Calculated properties

Ba2TiSnO6 in Amm2 by r²SCAN -> unit cell volume 272.7 Å³, number of atoms in the cell 20
Al4PdNi7 in #6 by MACE-MPA-0 (machine-learned potential) -> unit cell volume (12 atoms) 143.4 Å³
Pb2CdBr6 in P-31m by rev-vdW-DF2 -> unit cell volume (Z = 1) 302.0 Å³, volume per atom 33.56 Å³
Cu2ZnSnS4 in P-42m by r2SCAN+SOC -> unit cell volume 158.4 Å³, number of atoms in the cell 8
Ti3O8H4 in #5 by r²SCAN -> unit cell volume (Z = 2) 264.3 Å³
MoW2TaP4 in #156 by mBEEF -> unit cell volume (Z = 1) 115.4 Å³
W5Ti4Hf in #123 by r²SCAN -> unit cell volume 163.7 Å³, number of formula units Z 1, volume per atom 16.37 Å³
C5N4 in R3c by HSE06+D3 -> unit cell volume (hexagonal axes, Z = 6) 809.2 Å³
Sc5AsTe4 in Immm by SCAN+rVV10 -> unit cell volume 485.0 Å³, number of formula units Z 2, volume per atom 24.25 Å³
Cu4Lu3YC4 in #42 by r²SCAN -> unit cell volume 721.8 Å³, number of formula units Z 4, volume per atom 15.04 Å³
MoCu2O3 in #71 by r²SCAN -> unit cell volume 138.6 Å³, number of atoms in the cell 12
GaIn2Sb3 in #156 by WC -> unit cell volume (Z = 1) 194.2 Å³
Mn4N (tetramanganese nitride) in #221 by GGA-PBEsol (remark: doubtful) -> unit cell volume (Z = 1) 50.20 Å³
Ir2Al2Ba3O12 in #224 by r²SCAN -> unit cell volume (38 atoms) 474.6 Å³
AlGaN2 in #156 by GGA-PBE -> unit cell volume (4 atoms) 44.80 Å³
ZnCdSeTe in #160 by Stillinger-Weber (force field) -> unit cell volume (hexagonal axes) 336.9 Å³, number of formula units Z 3
LiFe2O6P in #21 by r2SCAN+U -> unit cell volume 196.0 Å³, number of atoms in the cell 20
Li3Na3Cl4Br2 in #12 by GGA-PBEsol -> unit cell volume (Z = 2) 491.8 Å³, volume per atom 20.49 Å³
InSbCl6 in #149 by BEEF-vdW -> unit cell volume (8 atoms) 246.8 Å³
Ga3GeO6 in Ia-3 by r²SCAN -> unit cell volume 831.2 Å³, number of atoms in the cell 80
wurtzite-stannite copper zinc germanium selenide by rVV10 -> unit cell volume (16 atoms) 370.4 Å³
In4CaCl6 in #128 by r2SCAN+rVV10 -> unit cell volume (Z = 2) 615.3 Å³, volume per atom 27.97 Å³
FeLi2SbO6 in #146 by GGA-PBE -> unit cell volume (hexagonal axes) 292.2 Å³, number of formula units Z 3, volume per atom 9.740 Å³
GaIn3P3As in #6 by TM -> unit cell volume 196.8 Å³, number of formula units Z 1
Np3LiNa2S6 in #12 by r²SCAN -> unit cell volume 561.4 Å³, number of atoms in the cell 24, volume per atom 23.39 Å³
B-type scandium oxide by MACE-MPA-0 (machine-learned potential) -> unit cell volume (30 atoms) 341.2 Å³
Si7C in #215 by DFT-LDA -> unit cell volume (8 atoms) 134.3 Å³
PtNi3 in I4/mmm by EAM (force field) -> unit cell volume (16 atoms) 183.4 Å³, volume per atom 11.46 Å³
GeSnC in #164 by rev-vdW-DF2 -> unit cell volume (Z = 2) 112.0 Å³, volume per atom 18.67 Å³
NiLaO2 in #123 by PBEsol+U -> unit cell volume 50.78 Å³, number of atoms in the cell 4
InRu4Hf5 in #123 by PET-OMat-S (machine-learned potential) -> unit cell volume (Z = 1) 181.7 Å³
Ca2Ge in Pnma by GGA-PBEsol -> unit cell volume (Z = 4) 325.3 Å³, volume per atom 27.11 Å³